{"compound": "Bi2 Sb1 Y4", "space_group": "I-42d", "method": "r²SCAN+rVV10", "remark": "metallic, and in good metals electrons carry most of the heat", "B/G": 2.00, "longitudinal wave velocity [km/s]": 3.84, "sound velocity v_T (shear mode) [km/s]": 2.10, "Debye velocity [km/s]": 2.35, "θ_D [K]": 228, "κ_L,min [W/mK]": 0.48}